Os2Si3 (Pbcn), Os vacancy, site 4c at 0 0.04 0.25 by r²SCAN with HSE06 band edges (remark: further charges may be stable) => no-phonon line energy for hole trapping by the defect in charge state 0 0.85 eV, Franck–Condon relaxation energy on hole trapping by the 0 charge state 0.25 eV, mean phonon energy of the q → q + 1 hole-capture transition with q = 0 37 meV, lower limit of the Huang-Rhys parameter for hole capture at q = 0 6.8, classical activation barrier to radiationless hole capture at a centre of charge 0 0.35 eV, vertical emission energy for radiative hole capture by the 0 state 0.60 eV
orthorhombic silver indium sulfide, S on the In site by r²SCAN with HSE06 band edges (remark: further charges may be stable) => no-phonon line energy for hole trapping by the defect in charge state -1 0.97 eV
scheelite lanthanum niobate, O vacancy by r²SCAN with HSE06 band edges => no-phonon line energy for hole trapping by the defect in charge state +1 3.46 eV, Franck–Condon relaxation energy on hole trapping by the +1 charge state 1.49 eV, mean phonon energy of the q → q + 1 hole-capture transition with q = +1 41 meV, classical activation barrier to radiationless hole capture at a centre of charge +1 0.65 eV, vertical emission energy for radiative hole capture by the +1 state 1.97 eV, emission FWHM at room temperature for hole capture in charge state +1 0.72 eV
RbC4N5 (P21/c), S on N's site, site 4e at 0.12 0.63 0.91 by r²SCAN with HSE06 band edges (remark: further charges may be stable) => no-phonon line energy for hole trapping by the defect in charge state 0 2.97 eV, Franck–Condon relaxation energy on hole trapping by the 0 charge state 0.63 eV, mean phonon energy of the q → q + 1 hole-capture transition with q = 0 87 meV, classical activation barrier to radiationless hole capture at a centre of charge 0 2.16 eV, vertical emission energy for radiative hole capture by the 0 state 2.34 eV
RhSF (P3m1, trigonal), substitutional Br on the S site by r²SCAN+rVV10 with HSE06 band edges => no-phonon line energy for hole trapping by the defect in charge state 0 1.33 eV, Franck–Condon relaxation energy on hole trapping by the 0 charge state 0.44 eV, mean phonon energy of the q → q + 1 hole-capture transition with q = 0 25 meV, lower limit of the Huang-Rhys parameter for hole capture at q = 0 17.6, classical activation barrier to radiationless hole capture at a centre of charge 0 0.45 eV, vertical emission energy for radiative hole capture by the 0 state 0.89 eV
BaMo4O16P2 (I-42m, tetragonal), Ba self-interstitial by r²SCAN with HSE06 band edges (remark: further charges may be stable) => no-phonon line energy for hole trapping by the defect in charge state +1 2.20 eV, Franck–Condon relaxation energy on hole trapping by the +1 charge state 0.33 eV, mean phonon energy of the q → q + 1 hole-capture transition with q = +1 76 meV, lower limit of the Huang-Rhys parameter for hole capture at q = +1 4.3, classical activation barrier to radiationless hole capture at a centre of charge +1 2.67 eV, vertical emission energy for radiative hole capture by the +1 state 1.87 eV
MgTeO4 (P2/c), Li on Mg's site by r²SCAN with HSE06 band edges (remark: further charges may be stable) => ZPL of the conduction-band-to-defect transition (initial charge state 0) 2.26 eV, Franck–Condon relaxation energy on electron trapping by the 0 charge state 1.13 eV, mean phonon energy ħω for electron capture at q = 0 64 meV, Huang–Rhys factor S (lower bound, electron capture, q = 0) 17.7, classical nonradiative multiphonon (NMP) barrier for electron capture in charge state 0 0.28 eV, emission peak energy for radiative electron capture in charge state 0 1.13 eV
AlTlGeS3 (P21/m, monoclinic), substitutional Ce on the Ge site by r²SCAN with HSE06 band edges (remark: further charges may be stable) => ZPL of the conduction-band-to-defect transition (initial charge state +1) 0.73 eV, classical nonradiative multiphonon (NMP) barrier for electron capture in charge state +1 0.00 eV
zincblende gallium phosphide (F-43m, cubic), substitutional Si on the Ga site by r²SCAN with HSE06 band edges => no-phonon line energy for hole trapping by the defect in charge state 0 2.01 eV, Franck–Condon relaxation energy on hole trapping by the 0 charge state 0.17 eV, mean phonon energy of the q → q + 1 hole-capture transition with q = 0 37 meV, lower limit of the Huang-Rhys parameter for hole capture at q = 0 4.5, classical activation barrier to radiationless hole capture at a centre of charge 0 5.03 eV, vertical emission energy for radiative hole capture by the 0 state 1.84 eV
AgAl3As2Se2 (P-4m2), Se on Al's site, site 1d at 0 0 0.5 by r²SCAN with HSE06 band edges => no-phonon line energy for hole trapping by the defect in charge state -1 1.12 eV, Franck–Condon relaxation energy on hole trapping by the -1 charge state 0.24 eV, mean phonon energy of the q → q + 1 hole-capture transition with q = -1 23 meV, lower limit of the Huang-Rhys parameter for hole capture at q = -1 10.2, classical activation barrier to radiationless hole capture at a centre of charge -1 0.83 eV, vertical emission energy for radiative hole capture by the -1 state 0.88 eV
LaSiBO5 (P31), Mg on La's site by r²SCAN with HSE06 band edges (remark: further charges may be stable) => ZPL of the conduction-band-to-defect transition (initial charge state 0) 5.53 eV, Franck–Condon relaxation energy on electron trapping by the 0 charge state 1.54 eV, mean phonon energy ħω for electron capture at q = 0 102 meV, classical nonradiative multiphonon (NMP) barrier for electron capture in charge state 0 2.58 eV, emission peak energy for radiative electron capture in charge state 0 3.99 eV, spectral width of the emission at room temperature (e⁻ capture, initial q = 0) 0.95 eV
alpha-beryllium chloride, Be vacancy by r²SCAN+rVV10 with HSE06 band edges => ZPL of the conduction-band-to-defect transition (initial charge state -1) 3.44 eV, Franck–Condon relaxation energy on electron trapping by the -1 charge state 1.23 eV, mean phonon energy ħω for electron capture at q = -1 41 meV, Huang–Rhys factor S (lower bound, electron capture, q = -1) 29.8, classical nonradiative multiphonon (NMP) barrier for electron capture in charge state -1 0.99 eV, emission peak energy for radiative electron capture in charge state -1 2.21 eV
AgBaTeF (P4/nmm, tetragonal), substitutional Dy on the Ag site by r²SCAN+rVV10 with HSE06 band edges => no-phonon line energy for hole trapping by the defect in charge state +1 1.62 eV, Franck–Condon relaxation energy on hole trapping by the +1 charge state 0.55 eV, mean phonon energy of the q → q + 1 hole-capture transition with q = +1 12 meV, lower limit of the Huang-Rhys parameter for hole capture at q = +1 45.6, classical activation barrier to radiationless hole capture at a centre of charge +1 0.51 eV, vertical emission energy for radiative hole capture by the +1 state 1.06 eV
chalcopyrite BeSnAs2 (I-42d), As vacancy by r²SCAN with HSE06 band edges => no-phonon line energy for hole trapping by the defect in charge state -1 0.72 eV, Franck–Condon relaxation energy on hole trapping by the -1 charge state 0.15 eV, mean phonon energy of the q → q + 1 hole-capture transition with q = -1 23 meV, lower limit of the Huang-Rhys parameter for hole capture at q = -1 6.5, classical activation barrier to radiationless hole capture at a centre of charge -1 0.53 eV, vertical emission energy for radiative hole capture by the -1 state 0.56 eV
ZnMgLa2Te5 (Cmc21, orthorhombic), H interstitial by r²SCAN+rVV10 with HSE06 band edges => no-phonon line energy for hole trapping by the defect in charge state 0 0.83 eV, Franck–Condon relaxation energy on hole trapping by the 0 charge state 0.63 eV
alpha-Ga4GeO8 (C2/m, monoclinic), substitutional Al on the Ge site by r²SCAN with HSE06 band edges => ZPL of the conduction-band-to-defect transition (initial charge state 0) 2.77 eV, Franck–Condon relaxation energy on electron trapping by the 0 charge state 1.14 eV, mean phonon energy ħω for electron capture at q = 0 62 meV, Huang–Rhys factor S (lower bound, electron capture, q = 0) 18.4, classical nonradiative multiphonon (NMP) barrier for electron capture in charge state 0 0.58 eV, emission peak energy for radiative electron capture in charge state 0 1.63 eV